Calculated properties

[r²SCAN] Zr5Sb3S (space group No. 193), at 300 K: frequency below which heat is carried (50%) = 67 cm-1, frequency below which heat is carried (90%) = 163 cm-1
[GGA-PBEsol] CuCo5 (space group No. 31): formation energy = 0.07 eV per atom
[r²SCAN] RuMnSrGe2 (space group No. 119): mean Bader basin volume (Sr) = 18.0 Å³, mean Bader basin volume (Mn) = 13.6 Å³, mean Bader basin volume (Ru) = 21.0 Å³, mean Bader basin volume (Ge) = 21.9 Å³
[r²SCAN+rVV10] YAg2KCl6 (space group No. 146): energy above hull = 45 meV/atom, cohesive energy = 3.74 eV/atom, density = 3.47 g/cm³
[HSE06 with spin–orbit coupling] half-Heusler BiRhHf, CB electrons: Seebeck coefficient at 600 K (doping 1e+18 per cm³) = -445 μV/K, Seebeck coefficient at 600 K (doping 1e+19 per cm³) = -258 μV/K, Seebeck coefficient at 600 K (doping 1e+20 per cm³) = -129 μV/K, Seebeck coefficient at 600 K (doping 1e+21 per cm³) = -112 μV/K
[r²SCAN+rVV10] hexagonal Cr2AlC (0001)/WC-type ZrTe (10-11) junction: shortest distance across = 2.59 Å, contact potential = 1.45 eV
[DFT-LDA] KNaCdTe2 (space group I-4m2) (remark: doubtful): mean electronic relative permittivity = 6.677, long-wavelength refractive index (mean over directions) = 2.584
[r²SCAN shifted to the HSE06 gap] copper(II) niobate (CuNb2O6) (space group No. 2): refractive index at long wavelengths = 2.10, electronic permittivity = 4.40, refractive index at 589 nm = 2.15, birefringence at long wavelengths = 0.268, birefringence at 589 nm = 0.295, Abbe number = 29
[r²SCAN] Hf3Yb4O12 (space group No. 2): sizes of spin moments (with spin-orbit coupling, Yb) = 0.85 μB
[r²SCAN+SOC] Zn2HgTe3 (space group No. 9), (010)-oriented surface, 19.8 Å film (remark: doubtful: it includes the strain energy of another functional's geometry): surface energy = 0.24 J/m²
[r²SCAN] Au5Sr (space group No. 155): mean Bader charge (Sr) = 1.47 e, mean Bader charge (Au) = -0.29 e
[r²SCAN+rVV10] La6SiSe3S2 (space group C2/m), (001) surface, ending in S over La, Se and La: work function = 3.25 eV